Computed values

Crystal; Method; Remark; Result
β-Al₀.₅In₀.₂₅Ga₁.₂₅O₃/β-Al₀.₇₅In₀.₂₅GaO₃ grown on β-Ga₂O₃(−201); a dielectric-dependent hybrid + spin-orbit coupling; this method failed a lab check: barrier for holes; hole barrier from the first layer into the second 0.103 eV
KNb0.5Sb0.5O3/Y0.5Bi0.5ScO3 on SrTiO3(001); a dielectric-dependent hybrid + spin-orbit coupling; -; "hole barrier from the first layer into the second -1.460 eV; calculated first layer's gap 4.954 eV; calculated second layer's gap 4.160 eV"
LaYO₃/Ba₀.₅Sr₀.₅ZrO₃ grown on Ba₀.₅Sr₀.₅ZrO₃(001); a dielectric-dependent hybrid + spin-orbit coupling; -; "hole barrier from the first layer into the second 0.301 eV; calculated first layer's gap 6.887 eV; calculated second layer's gap 5.496 eV"
β-AlIn₀.₅Ga₀.₅O₃/β-In₀.₅Ga₁.₅O₃ grown on β-In₀.₅Ga₁.₅O₃(001); a dielectric-dependent hybrid + spin-orbit coupling; this method failed a lab check: barrier for holes; hole barrier from the first layer into the second -0.212 eV
Al0.1875Ga0.8125N/Al0.5Ga0.5N on GaN(0001); HSE06 + spin-orbit coupling; this method failed a lab check: barrier for holes; hole barrier from the first layer into the second 0.186 eV
Hg₀.₁₂₅Mg₀.₈₇₅S/Ge₀.₉₆₈₇₅Sn₀.₀₃₁₂₅ grown on Ge(110); HSE06 + spin-orbit coupling; -; "hole barrier from the first layer into the second -2.712 eV; calculated first layer's gap 3.422 eV; calculated second layer's gap 0.579 eV"
CaZr0.75Hf0.25O3/Ba0.5Sr0.5Sn0.5Ti0.5O3 on SrTiO3(001); a dielectric-dependent hybrid + spin-orbit coupling; -; "hole barrier from the first layer into the second 0.050 eV; calculated first layer's gap 6.301 eV; calculated second layer's gap 5.354 eV"
Ge/Zn₀.₃₁₂₅Mg₀.₆₈₇₅S₀.₆₈₇₅Se₀.₃₁₂₅ grown on Ge(110); HSE06 + spin-orbit coupling; -; "hole barrier from the first layer into the second 2.591 eV; calculated first layer's gap 0.716 eV; calculated second layer's gap 3.566 eV"
BaTiO₃/SrHfO₃ grown on LaScO₃(001); a dielectric-dependent hybrid + spin-orbit coupling; -; "hole barrier from the first layer into the second 0.885 eV; calculated first layer's gap 3.10 eV; calculated second layer's gap 6.40 eV"
β-Al₀.₂₅Ga₁.₇₅O₃/β-Ga₂O₃ grown on β-Ga₂O₃(−201); a dielectric-dependent hybrid + spin-orbit coupling; this method failed a lab check: barrier for holes; hole barrier from the first layer into the second -0.046 eV
KTa₀.₅Sb₀.₅O₃/PbHf₀.₅Ti₀.₅O₃ grown on SrTiO₃(001); a dielectric-dependent hybrid + spin-orbit coupling; -; "hole barrier from the first layer into the second -1.623 eV; calculated first layer's gap 5.484 eV; calculated second layer's gap 3.064 eV"
PbSnO₃/PbZrO₃ grown on Ba₀.₅Pb₀.₅HfO₃(001); a dielectric-dependent hybrid + spin-orbit coupling; -; "hole barrier from the first layer into the second -0.318 eV; calculated first layer's gap 2.950 eV; calculated second layer's gap 3.421 eV"
Sr₀.₅Ca₀.₅HfO₃/KNbO₃ grown on AgTa₀.₂₅Nb₀.₇₅O₃(001); a dielectric-dependent hybrid + spin-orbit coupling; -; "hole barrier from the first layer into the second -0.264 eV; calculated first layer's gap 6.305 eV; calculated second layer's gap 2.962 eV"
Al₀.₃₇₅Ga₀.₆₂₅N/In₀.₁₂₅Ga₀.₈₇₅N grown on GaN(0001); HSE06 + spin-orbit coupling; this method failed a lab check: barrier for holes; hole barrier from the first layer into the second -0.364 eV
Ba₀.₅Sr₀.₅Sn₀.₅Ti₀.₅O₃/YLuO₃ grown on Ba₀.₅Sr₀.₅Sn₀.₅Ti₀.₅O₃(001); a dielectric-dependent hybrid + spin-orbit coupling; -; "hole barrier from the first layer into the second -0.596 eV; calculated first layer's gap 5.092 eV; calculated second layer's gap 6.364 eV"
CaSnO₃/AgNbO₃ grown on SrTiO₃(001); a dielectric-dependent hybrid + spin-orbit coupling; -; "hole barrier from the first layer into the second -1.65 eV; calculated first layer's gap 5.19 eV; calculated second layer's gap 2.18 eV"
LaAl₀.₇₅Y₀.₂₅O₃/KNbO₃ grown on LaAl₀.₇₅Y₀.₂₅O₃(001); a dielectric-dependent hybrid + spin-orbit coupling; -; "hole barrier from the first layer into the second 0.003 eV; calculated first layer's gap 6.394 eV; calculated second layer's gap 2.984 eV"
CaZrO₃/KTa₀.₇₅Nb₀.₂₅O₃ grown on SrTiO₃(001); a dielectric-dependent hybrid + spin-orbit coupling; -; "hole barrier from the first layer into the second -0.139 eV; calculated first layer's gap 6.229 eV; calculated second layer's gap 3.551 eV"